DFT results

* alpha-quartz-type GaAsO4 in P3121, gap: G0W0: the Bethe-Salpeter equation (on r2SCAN's bands, from G0W0's gap) theoretical energy of the lowest optically active exciton (with Eg from G0W0) 6.34 eV
* RbSnVO4 in P3, gap: G0W0: the Bethe-Salpeter equation (on r2SCAN's bands, from G0W0's gap) theoretical energy of the lowest optically active exciton (with Eg from G0W0) 4.07 eV
* NaInSi2O6 in C2/c, gap: G0W0: the Bethe-Salpeter equation (on r2SCAN's bands, from G0W0's gap) theoretical energy of the lowest optically active exciton (with Eg from G0W0) 6.53 eV
* KGeBrF2 in P21/m, gap: G0W0: the Bethe-Salpeter equation (on r2SCAN's bands, from G0W0's gap) theoretical energy of the lowest optically active exciton (with Eg from G0W0) 4.94 eV